Simulation summary

trigonal Na14Mg2Te9 in No. 147, Na self-interstitial (Na_i) by DD-RSH-CAM => (+/0) defect level above the top of the valence band 3.95 eV, (+/0) defect level below the bottom of the conduction band 0.08 eV
cubic MnOs(100) surface in No. 221 by r2SCAN => surface energy 2.9 J m⁻²
hexagonal EuGe3 in No. 194 by r2SCAN => ω_max 214 cm-1, first moment of the normalized phonon density of states 114 cm-1, Θ_D from the first moment of the phonon DOS 218 K, width of the widest forbidden frequency range between phonon bands 23 cm-1, vibrational energy at 0 K 21.2 meV atom⁻¹, specific heat c_v at 298 K 0.262 J/(g K)
trigonal CsYZnCl6 in No. 149 by r2SCAN+rVV10 => EFG tensor eigenvalue V_zz for Cs -6.56 ×10²¹ V/m², asymmetry parameter η of the Cs EFG tensor 0.00, Cs quadrupolar coupling constant C_Q (absolute value) 0.544 MHz, highest nuclear quadrupole resonance frequency of cesium 0.117 MHz, EFG tensor eigenvalue V_zz for Y 1.48 ×10²¹ V/m², asymmetry parameter η of the Y EFG tensor 0.00
tetragonal La2Cu4Al3Sn in No. 115 by r2SCAN => Drude plasma energy ħΩ_p 4.43 eV, RMS Fermi velocity 5.07 ×10⁵ m/s, product of resistivity and mean free path 13.9 ×10⁻¹⁶ Ω m², lowest Drude plasma frequency 3.54 eV, maximum plasma frequency 4.82 eV, resistivity scaling figure of merit ρλ for the best axis 11.9 ×10⁻¹⁶ Ω m²
tetragonal CrSnAsO6 in No. 102 by r2SCAN+U => Curie–Weiss temperature -1.6 K
FeIr2Al4 in R-3m by r2SCAN => 400–700 nm absorption cross section per volume of a sphere in water in the small-particle limit 22 μm²/μm³, 700–1350 nm absorption cross section per volume of a sphere in water in the small-particle limit 4.8 μm²/μm³
tetragonal Sr2AuGa3Sn4 in No. 115 by r2SCAN => reflection dip wavelength λ_dip 480 nm, dip reflectivity R_dip 59 %